Computed values

* WCr3Ni12 in P4/mmm: r2SCAN meta-GGA saturation magnetization 0.55 T, spin polarization at the Fermi level 88 %
* LiMg2MnO4 in I-4m2: r2SCAN+U saturation magnetization 0.65 T, spin polarization at the Fermi level 100 %
* Ga<sub>2</sub>IrRuFe<sub>2</sub>Ti<sub>2</sub> in P-4m2: r2SCAN meta-GGA saturation magnetization 0.059 T, spin polarization at the Fermi level 0.0 %
* Ta<sub>2</sub>AgF<sub>12</sub> in P-1: r2SCAN+rVV10 saturation magnetization 0.056 T
* CaPuP<sub>2</sub>O<sub>8</sub> in C2/m: r2SCAN+U saturation magnetization 0.29 T
* CoFe<sub>14</sub>Cr in Cmmm: r2SCAN meta-GGA saturation magnetization 2.19 T, spin polarization at the Fermi level -25 %
* VNaTe<sub>2</sub> in C2/m: r2SCAN+rVV10 saturation magnetization 0.23 T, spin polarization at the Fermi level 78 %
* PaSrNa<sub>2</sub>F<sub>8</sub> in I-4m2: r2SCAN meta-GGA saturation magnetization 0.067 T